Calculated properties

[LDA (VWN)] TiVS3Se (P3m1, No. 156): total spin moment = 0.31 μB per formula unit
[r2SCAN+SOC] antiperovskite Mn3InN (Pm-3m, No. 221): magnetic moment = 10.48 μB per formula unit
[DFT-r2SCAN] LaCo2BC (Cmcm, No. 63): total magnetic moment = 0.00 μB per formula unit
[DFT-r2SCAN] Fe6Ga2B (P-3m1, No. 164): net moment = 14.3 μB/formula unit
[DFT-r2SCAN] VMn2CoSb2 (P-4m2, No. 115): total spin moment = 0.00 μB per formula unit
[DFT-PBEsol] PuGa2 (P6/mmm, No. 191): total spin moment = 5.54 μB per formula unit
[DFT-r2SCAN] CuCd4Se5 (I-4m2, No. 119) (remark: the magnetic order is undecided): total magnetic moment per formula unit = 0.00 μB
[revTPSS] δ-MoN (P63mc): total magnetization per formula unit = 0.00 μ_B